DFT results

Al2B2N3P (space group R3m, No. 160) by PBE+D3(BJ) → volume of the conventional unit cell (hexagonal axes) 231.3 Å³, number of atoms in the cell 24